Q: What does DFT-r2SCAN give for Mg$_2$Co$_3$CrS$_8$ in R-3m?
A: The formation energy relative to the convex hull is 74 meV/atom, the cohesive energy E$_c$ is 4.07 eV atom⁻¹ and the ρ$_{calc}$ is 3.69 g/cm³.

Q: What does DFT-r2SCAN give for Hf5Sb4 in P63/mcm?
A: The formation energy is -0.50 eV atom⁻¹.

Task: estimate the r2SCAN+rVV10 result for C$_{14}$H$_{11}$KO$_4$ in C2/c.
Answer: H–C nearest-neighbor distance 1.08 angstrom, H–O nearest-neighbor distance 1.21 angstrom, C–O nearest-neighbor distance 1.24 angstrom, shortest C–C distance 1.39 angstrom and K–O nearest-neighbor distance 2.66 angstrom

Q: What does DFT-HSE06 give for Rb$_3$LiCo$_2$F$_9$ in P-1?
A: The calculated band gap E$_g$ is 0.32 eV.

Task: estimate the DFT-r2SCAN result for Rb$_2$Sr$_2$(CO$_3$)$_3$ in I2$_1$3.
Answer: pressure derivative of the band gap 143 meV/GPa, calculated derivative of the band gap with respect to ln V -6.64 eV, calculated rate of change of the minimum vertical gap with the natural logarithm of volume -6.62 eV and B 46.4 GPa

Task: estimate the DFT-r2SCAN result for Cr$_2$ZnC in P6$_3$/mmc.
Answer: absorption cross section per unit volume of a small sphere in water from 400 to 700 nm 13 μm²/μm³ and absorption cross section per unit volume of a small sphere in water from 700 to 1350 nm 4.4 μm²/μm³

Task: estimate the DFT-r2SCAN result for PrBO3 in Pnma.
Answer: CBM effective mass 1.90 m0

Q: What does DFT-r2SCAN give for a neutral Si vacancy in TiCoSi in Pnma (Si-rich)?
A: The formation energy of the unrelaxed defect is 4.45 eV and the total magnetic moment change ΔM is -3.7 μB.